First-principles data

r2SCAN+U+rVV10 predicts that Cl6KMgTi (C2/c) has a m(Ti) of 0.84 μB. r2SCAN meta-GGA predicts that RhPd7 (Fm-3m) has a m(Rh) of 1.27 μB.